DFT results

r²SCAN+rVV10 gives Sr₈P₅ in C2/m a volume magnetization μ_0M of 0.020 T and a spin polarization at the Fermi level of 59 %.